First-principles data

| Formula | Space group | Case | Theory | Remark | Cell spin magnetic moment [μ_B] | Largest local magnetic moment (spin contribution) [μ_B] |
|---|---|---|---|---|---|---|
| MnS6Te2 | C2/m | neutral Te self-interstitial (Te_{i}), supercell of 27 atoms | rVV10 | doubtful: the moment doesn't fit the electron count, so bands are partly filled on this k-mesh | 8.702 | 2.711 |
| CaF6Pb | Fm-3m | vanadium incorporated on the Pb sublattice, 1 in every 4 substituted | WC | - | 0.917 | 0.852 |